First-principles data

Ti5MnRu4 [P4/mmm, No. 123] by DFT-r2SCAN => formation energy relative to the convex hull 5 meV/atom, cohesive energy Ec 5.88 eV per atom, total DOS at the Fermi energy 0.33 per eV per atom, Sommerfeld constant without mass enhancement 7.8 mJ/(mol K²), crystal density 8.14 g/cm³